DFT results

Compound	Symmetry	Functional	Result
MoWTaP<sub>3</sub>	R3	PET-OMat-S (machine-learned potential)	unit cell volume (hexagonal axes, 18 atoms) 270.2 Å³; volume per atom 15.01 Å³
Ta<sub>2</sub>Zr	Fmmm	GGA-PBE	unit cell volume (Z = 4) 235.6 Å³
GaAlSe3	Cc	r2SCAN+rVV10	unit cell volume 493.0 Å³; number of atoms in the cell 20
NbTaCSi	R3m	GGA-PBEsol	unit cell volume (hexagonal axes) 166.3 Å³; number of formula units Z 3